At the DFT-r2SCAN level, PtAuSn4 (space group No. 123) shows a Pt 5d electron count per atom (filled states) of 9.0, a barycentre of the filled part of the Pt 5d band referenced to the Fermi energy of -3.99 eV, an Au 5d electron count per atom (filled states) of 9.6, a barycentre of the filled part of the Au 5d band referenced to the Fermi energy of -5.53 eV, a Sn 5s electron count per atom (filled states) of 1.6 and a barycentre of the filled part of the Sn 5s band referenced to the Fermi energy of -7.34 eV.
According to DFT-r2SCAN, LaCu2Ga (space group No. 194) has a real part ε_1 of the complex permittivity for 633 nm light of -6.3 and an ε″(633 nm) of 16.
According to DFT-r2SCAN, DyCo2B2 (space group No. 139) has a shear modulus G of 116 GPa, a Young's modulus E of 279 GPa, a Poisson ratio of 0.20, a crystallographic density D_x of 8.61 g/cm^3, a bulk modulus of 151 GPa and an A_U of 0.38.
According to DFT-PBEsol, ScIrGa (001) (space group No. 62) (7.5 Å thick film) has a D(E) averaged from about 0.2 eV below to about 0.2 eV above E_F of 0.828 states/eV per atom.
According to DFT-HSE06, C6H4O4N2·H2O (space group No. 2) has a calculated E_gap of 3.85 eV.
According to DFT-r2SCAN, Y2VRu3 (space group Cmmm) has an interband part of Im ε(ω) at a photon energy of 3 eV of 20 and an interband part of Im ε(ω) at a photon energy of 5 eV of 8.6.
According to r2SCAN+rVV10, CaZrO3 (space group No. 167) has a net magnetization of 0.00 μB per atom.
At the DFT-r2SCAN level, KAuO2 (010) (space group No. 47) (outermost layer half a plane of K, subsurface AuO2) shows a surface relaxation Δz of the outer K atoms (relative to the slab center, outward positive) of -0.33 Å.